Computed values

Al<sub>3</sub>Ir<sub>2</sub>NiTiZr<sub>2</sub> (Amm2) by DFT (r2SCAN) -> C<sub>11</sub> 201 GPa, C<sub>12</sub> 148 GPa, C<sub>13</sub> 142 GPa, C<sub>22</sub> 259 GPa, C<sub>23</sub> 108 GPa, C<sub>33</sub> 279 GPa
CaTlInBr3Cl (Cm) by DFT (r2SCAN) -> avg. NN distance (Br) 2.900 Å, avg. NN distance (Cl) 2.693 Å
2H-Te<sub>2</sub>W (P6<sub>3</sub>/mmc), holes by r2SCAN + SOC (remark: The undoped crystal's own electrons and holes change the coefficient by 10 μV/K or more up to 10¹⁹ per cm³ at 900 K, and the second set's often at heavier doping and lower temperature too. Those values hang on the gap, and on giving electrons and holes the same relaxation time. r2SCAN usually makes a gap too narrow. HSE06 gives these bands a gap of 0.98 eV) -> max. power factor/τ (T = 300 K) 7.2 ×10¹⁰ W/(m K² s), max. power factor/τ (T = 600 K) 17 ×10¹⁰ W/(m K² s), max. power factor/τ (T = 900 K) 28 ×10¹⁰ W/(m K² s)
P<sub>2</sub>S<sub>7</sub>Zn<sub>2</sub> (C2), at 600 K by DFT (r2SCAN) -> lattice heat conductivity 2.3 W/m-K, κ<sub>lat</sub> without phonon-isotope scattering 2.3 W/m-K, lattice contribution to the thermal conductivity with 100 nm grains 1.6 W/m-K, phonon thermal diffusivity 1.3 mm²/s, constant-volume volumetric heat capacity ρc_v 1.83 MJ/(m³ K), anharmonic phonon line width in % of frequency (heat-capacity-weighted average) 4.5
Zr<sub>2</sub>Ir<sub>4</sub>Zn<sub>3</sub> intermetallic (C2/m) by DFT (r2SCAN) -> mean atomic volume 15 Å³/atom
Na6AgF12 (R-3) by DFT (r2SCAN) -> sodium electric field gradient (V<sub>zz</sub>) 0.97 ×10²¹ V/m², EFG asymmetry parameter η at the Na site 0.12, magnitude of the Na quadrupole coupling constant 2.43 MHz, frequency of the uppermost Na NQR line 1.22 MHz, silver electric field gradient (V<sub>zz</sub>) 0.55 ×10²¹ V/m², EFG asymmetry parameter η at the Ag site 0.00
Zn2TeSe (Cm), +2.4% biaxial strain in the (001) plane by mBEEF -> calculated E<sub>gap</sub> 1.6 eV [expt.: unstrained ZnSe0.5Te0.5 (alloy, F-43m): band gap = 2.3 eV]
lead niobium oxide (PbNb<sub>2</sub>O<sub>6</sub>) (R3) by DFT (r2SCAN) -> E above hull 0.0 meV per atom, E<sub>coh</sub> 6.24 eV per atom, mass density 6.57 g/cm³, formation enthalpy with spin-orbit coupling -2.568 eV per atom [expt.: PbNb2O6 (changbaiite, R3m): density = 6.48 g/cm³]
Ba<sub>3</sub>Sn<sub>2</sub> intermetallic (P4<sub>3</sub>2<sub>1</sub>2) by r2SCAN + SOC (remark: The undoped crystal's own electrons and holes change the coefficient by 10 μV/K or more up to 10¹⁹ per cm³ at 600 K and up to 10²⁰ at 900 K, and the second set's often at heavier doping and lower temperature too. Those values, of which some even have their sign reversed, hang on the gap, and on giving electrons and holes the same relaxation time. r2SCAN usually makes a gap too narrow. HSE06 gives these bands a gap of 0.71 eV) -> Seebeck tensor component S<sub>aa</sub> at room temperature without doping -442 uV/K, Seebeck tensor component S<sub>aa</sub> at 900 K without doping -104 uV/K
Zr<sub>3</sub>Ti<sub>2</sub>Ga<sub>3</sub> intermetallic (P6<sub>3</sub>/mcm) by DFT (r2SCAN) -> formation energy from the elements -0.6 eV per atom
AsCa<sub>2</sub>Mn<sub>4</sub>N<sub>2</sub>P (Amm2) by AM05 (remark: not the ground state; doubtful: it includes the strain energy of another functional's geometry) -> formation energy from the elements -0.8 eV per atom
gold antimonide (AuSb) (Fm-3m) by DFT (r2SCAN) (remark: doubtful: two programs disagree under PBEsol) -> electron-phonon resistivity at 300 K 11 μΩ-cm
molybdenum iridium germanide (Mo<sub>6</sub>IrGe) (Pm-3) by anisotropic Eliashberg theory in r2SCAN -> superconducting transition temperature from anisotropic Eliashberg theory with the r2SCAN functional 0.3 K
SrAuGa (Imm2), (010) surface by r2SCAN+rVV10 -> E<sub>vac</sub> − E<sub>F</sub> 2.4 eV
AgAlO<sub>6</sub>Si<sub>2</sub> (C2/c) by DFT (r2SCAN) -> C<sub>44</sub> 10.4 GPa, C<sub>55</sub> 32.3 GPa, C<sub>66</sub> 37.6 GPa, C<sub>15</sub> 20.9 GPa, C<sub>25</sub> 17.2 GPa, C<sub>35</sub> 34.4 GPa
niobium rhodium germanide (NbRhGe) (Pnma) by r2SCAN + SOC (remark: The undoped crystal's own electrons and holes change the coefficient by 10 μV/K or more up to 10²¹ per cm³ at 300 K, up to 10²¹ at 600 K and up to 10²¹ at 900 K, and the second set's often at heavier doping and lower temperature too. Those values hang on the overlap, and on giving electrons and holes the same relaxation time. HSE06 gives these bands no gap) -> conductivity-to-relaxation-time ratio (undoped, a direction, 300 K) 49 ×10¹⁸ per Ω m s, conductivity-to-relaxation-time ratio (undoped, a direction, 600 K) 52 ×10¹⁸ per Ω m s, conductivity-to-relaxation-time ratio (undoped, a direction, 900 K) 55 ×10¹⁸ per Ω m s, intrinsic b-axis conductivity normalised by the relaxation time τ at room temperature 60 ×10¹⁸ per Ω m s, intrinsic b-axis conductivity normalised by the relaxation time τ at 600 K 66 ×10¹⁸ per Ω m s, intrinsic b-axis conductivity normalised by the relaxation time τ at 900 K 74 ×10¹⁸ per Ω m s
TaMoAu<sub>2</sub> intermetallic (Pmmm) by DFT (PBEsol) -> lowest q = 0 optical phonon frequency ν<sub>opt</sub> (minus sign if imaginary) 79.68 cm-1
cubic V<sub>3</sub>Ge (100)/cubic Bi<sub>4</sub>Si<sub>3</sub>O<sub>12</sub> (100) Schottky contact by r2SCAN+rVV10 with HSE06 band edges (remark: this method failed a lab check: a barrier's change between two metals on one substrate) -> Φ<sub>Bn</sub> 2.44 eV, Φ<sub>Bp</sub> 2.39 eV
lithium niobium oxide (LiNb<sub>3</sub>O<sub>8</sub>) (Cm) by DFT (r2SCAN) (remark: signs depend on the cell's orientation) -> clamped-ion electro-optic coefficient r<sub>62</sub> -0.65 pm/V, clamped-ion electro-optic coefficient r<sub>42</sub> 0.24 pm/V, clamped-ion electro-optic coefficient r<sub>11</sub> -0.98 pm/V, clamped-ion electro-optic coefficient r<sub>33</sub> -0.31 pm/V, clamped-ion electro-optic coefficient r<sub>51</sub> -0.22 pm/V, clamped-ion electro-optic coefficient r<sub>21</sub> -0.56 pm/V
AuGa intermetallic (Pnma) by DFT (r2SCAN) -> bulk elastic modulus 101 GPa
barium zinc fluoride (BaZnF<sub>4</sub>) (Cmc2<sub>1</sub>), zinc-on-barium antisite by r2SCAN with HSE06 band edges -> emission bandwidth at room temperature for hole capture by a center of charge -2 0.80 eV
AlSe<sub>3</sub>Si (P-31m), electron carriers by HSE06 + SOC -> thermoelectric power at 900 K and a carrier density of 1e+18 cm⁻³ -498 uV/K, thermoelectric power at 900 K and a carrier density of 1e+19 cm⁻³ -314 uV/K, thermoelectric power at 900 K and a carrier density of 1e+20 cm⁻³ -200 uV/K, thermoelectric power at 900 K and a carrier density of 1e+21 cm⁻³ -128 uV/K
barium tantalum oxide (BaTa<sub>6</sub>O<sub>16</sub>) (Amm2) by DFT (r2SCAN) -> mass density 8.14 g/cm³, formation energy with respect to competing phases 7 meV per atom, E<sub>coh</sub> 7.30 eV per atom
ZrPtAuZn (F-43m) by DFT (r2SCAN) -> lightness (L*) 71, a* value -2, colour coordinate b* 8, CIELAB chroma C* 9
B2 LuIr (Pm-3m) by HSE06+D3 -> unit-cell parameter a 3.292 Å [expt.: a = 3.332 Å (CsCl type)]
sodium gold bismuth antimonide (Na<sub>4</sub>Au<sub>2</sub>BiSb) (Amm2) by r2SCAN+rVV10 -> a-axis electron effective mass 0.10 mₑ, electron effective mass along b 0.58 mₑ, c-axis electron effective mass 1.1 mₑ
amorphous O<sub>66.67</sub>Zr<sub>33.33</sub>, zirconium-site arsenic by hybrid DFT (HSE06) (remark: this method missed its lab check; a learned potential made the glass) -> σ[ε<sub>vert</sub>(0→+1) − E<sub>VBM</sub>] over sites 0.24 eV, σ[ε<sub>vert</sub>(0→-1) − E<sub>VBM</sub>] over sites 0.25 eV, σ[ε<sub>vert</sub>(-1→0) − E<sub>VBM</sub>] over sites 0.32 eV
Al<sub>2</sub>Be<sub>3</sub>O<sub>18</sub>Si<sub>6</sub> beryl by DFT (r2SCAN) -> magnitude of the Al quadrupole coupling constant 2.63 MHz, frequency of the uppermost Al NQR line 0.790 MHz, silicon electric field gradient (V<sub>zz</sub>) 0.94 ×10²¹ V/m², EFG asymmetry parameter η at the Si site 0.95
Cu<sub>4</sub>Zn<sub>3</sub>Ga intermetallic (P4/mmm) by DFT (r2SCAN) -> mean atomic volume 13 Å³/atom
amorphous O<sub>66.67</sub>Si<sub>33.33</sub>, copper interstitial, mean over sites by DFT (r2SCAN) (remark: the same calculation in HSE06 failed its lab check; a learned potential made the glass) -> E(+/2+) - E<sub>VBM</sub> -0.10 eV, E(0/+) - E<sub>VBM</sub> 4.53 eV, E(-/0) - E<sub>VBM</sub> 4.67 eV, E(-/+) - E<sub>VBM</sub> 4.60 eV
R-Nb<sub>2</sub>O<sub>5</sub> (C2/m) by DFT (r2SCAN) -> E above hull 8 meV per atom, E<sub>coh</sub> 6.75 eV per atom, mass density 4.50 g/cm³ [expt.: Nb2O5 (phase not stated): cohesive energy = 6.79 eV per atom, density = 4.55 g/cm³]
As<sub>4</sub>Cd<sub>2</sub>GeSi (I-4) by r2SCAN+rVV10 -> number of electrons in occupied 4s states per As atom 1.7, occupied As 4s band centre relative to the VBM -10.93 eV, number of electrons in occupied 4p states per As atom 4.0, occupied As 4p band centre relative to the VBM -2.83 eV